Q: What does DFT (r2SCAN) give for Co₂RuGa₃ (P4/mmm)?
A: The bulk modulus B is 181 GPa.

Task: estimate the hybrid DFT (HSE06) result for Na2PdC4 (P21/c).
Answer: net magnetic moment μ 0.00 Bohr magnetons per atom